crystal & symmetry & functional & result \\
\hline
HfTa & Cmmm & DFT-PBEsol & cell volume V 76.84 Å³; number of atoms in the cell 4; volume per atom 19.21 Å³ \\
orthorhombic GeS & Pnma, No. 62 & r²SCAN+rVV10 & unit cell volume (8 atoms) 167.5 Å³ \\
WP & P$\bar{6}$m2, No. 187 & DFT-PBE & unit cell volume 29.29 Å³; number of atoms in the cell 2 \\
NiCu3 & Pm-3m & DFT (LDA) & unit cell volume 42.72 Å³; number of atoms in the cell 4; volume per atom 10.68 Å³ \\
GaAlY$_{2}$N$_{4}$ & R3m, No. 160 & DFT-PBEsol & unit cell volume (hexagonal axes, 24 atoms) 278.1 Å³ \\
TiHfSi$_{2}$ & Pmc2$_{1}$, No. 26 & PET-OMAD-S (machine-learned potential) & cell volume V 125.7 Å³; number of formula units Z 2 \\
V2MoO8 & Cm & DFT (r2SCAN) & cell volume V (22 atoms) 289.7 Å³ \\
W$_{3}$TiN$_{4}$ & Pm$\bar{3}$m, No. 221 & DFT (r2SCAN) & unit-cell volume (8 atoms) 80.16 Å³ \\
In$_{4}$AgCo$_{2}$Ti$_{4}$ & P2/m, No. 10 & DFT-PBEsol & unit cell volume (Z = 1) 188.3 Å³; volume per atom 17.12 Å³ \\
PtIr2 & P-3m1 & hybrid DFT (HSE06) & volume of the unit cell 43.11 Å³; number of atoms in the cell 3 \\
TiZrN$_{2}$ & P4/mmm, No. 123 & DFT-PBE & cell volume V (4 atoms) 44.02 Å³; volume per atom 11.00 Å³ \\
Sr2MoTiO6 & P4/mmm & DFT (LDA) & unit cell volume (Z = 1) 117.6 Å³; volume per atom 11.76 Å³ \\